Simulation summary

Fm-3m Au(111) on F-43m ZnSe(111)A, fit 3 by r²SCAN+rVV10 → shortest nearest-neighbor distance across the interface 2.57 angstrom, interfacial dipole energy -0.213 eV
HfTe₃(001)/WO₃(001) stack by r²SCAN+rVV10 → shortest nearest-neighbor distance across the interface 3.12 angstrom, interfacial dipole energy -1.90 eV
Cu₃Al(021)/Ba₄Ta₂O₉(0001) stack by r²SCAN+rVV10 → shortest nearest-neighbor distance across the interface 3.16 angstrom, interfacial dipole energy 1.28 eV
Fm-3m Co2MnSi(111) on P63mc CdBr2(0001) [4H polytype] by r²SCAN+rVV10 → shortest nearest-neighbor distance across the interface 2.45 angstrom
Fe₄N(110)/ZnSiAs₂(110) stack by r²SCAN+rVV10 → shortest nearest-neighbor distance across the interface 2.39 angstrom, interfacial dipole energy -0.542 eV
Cu₃Ge(100)/rhombohedral LaAlO₃(0001) stack by r²SCAN+rVV10 → shortest nearest-neighbor distance across the interface 1.99 angstrom, interfacial dipole energy 1.46 eV
Pd(100)/CuRhO₂(011̄2) stack by r²SCAN+rVV10 → shortest nearest-neighbor distance across the interface 2.07 angstrom, interfacial dipole energy 0.449 eV
P-43m Cu3TaTe4(110) on Ia-3d Y3Al5O12(110) by r²SCAN+rVV10 → shortest nearest-neighbor distance across the interface 1.89 angstrom
Pm-3m ErMg(110) on Ama2 Sr2GeSe4(100) by r²SCAN+rVV10 → shortest nearest-neighbor distance across the interface 2.71 angstrom, interfacial dipole energy 1.34 eV
NdB₆(111)/AlAsO₄(0001) stack by r²SCAN+rVV10 → shortest nearest-neighbor distance across the interface 1.54 angstrom, interfacial dipole energy 0.33 eV
Im-3m V(111) on P4/nmm Ba2OTe(001) by r²SCAN+rVV10 → shortest nearest-neighbor distance across the interface 2.85 angstrom, interfacial dipole energy 1.61 eV
CoSi(111)/UN₂(111) stack by r²SCAN+rVV10 → shortest nearest-neighbor distance across the interface 1.82 angstrom, interfacial dipole energy -0.0368 eV
P42/mnm TaO2(100) on Pnma Ca2SiO4(010) by r²SCAN+rVV10 → shortest nearest-neighbor distance across the interface 2.05 angstrom, interfacial dipole energy 2.68 eV
Hf(0001)/rhombohedral Ga₂O₃(0001) stack by r²SCAN+rVV10 → shortest nearest-neighbor distance across the interface 2.01 angstrom, interfacial dipole energy 0.99 eV
Ti₂GaN(0001)/OsAs₂(001) stack, coincidence cell 2 by r²SCAN+rVV10 → shortest nearest-neighbor distance across the interface 2.45 angstrom, interfacial dipole energy -0.0924 eV
Mg(101̄0)/Ni₃Sn₄(100) stack by r²SCAN+rVV10 → shortest nearest-neighbor distance across the interface 2.49 angstrom
Nb₂B₃(010)/BaF₂(110) stack by r²SCAN+rVV10 → shortest nearest-neighbor distance across the interface 2.14 angstrom, interfacial dipole energy 3.14 eV
IrO₂(100)/Sr₃BiN(110) stack by r²SCAN+rVV10 → shortest nearest-neighbor distance across the interface 2.38 angstrom
Th(110)/InAs(110) stack by r²SCAN+rVV10 → shortest nearest-neighbor distance across the interface 2.89 angstrom, interfacial dipole energy -1.38 eV
P63/mmc Ru(10-11) on Fd-3m C(100) by r²SCAN+rVV10 → shortest nearest-neighbor distance across the interface 1.95 angstrom, interfacial dipole energy -0.510 eV
NiS(101̄1)/Nb₂O₅(100) stack by r²SCAN+rVV10 → shortest nearest-neighbor distance across the interface 1.93 angstrom
BaZrN₂(001)/Si(100) stack by r²SCAN+rVV10 → shortest nearest-neighbor distance across the interface 1.71 angstrom, interfacial dipole energy -2.67 eV
P42/mnm IrO2(110) on P21/c Ag2SiS3(001) by r²SCAN+rVV10 → shortest nearest-neighbor distance across the interface 2.27 angstrom, interfacial dipole energy 0.61 eV
NbO(100)/hexagonal BN(0001) stack by r²SCAN+rVV10 → shortest nearest-neighbor distance across the interface 2.34 angstrom, interfacial dipole energy 0.19 eV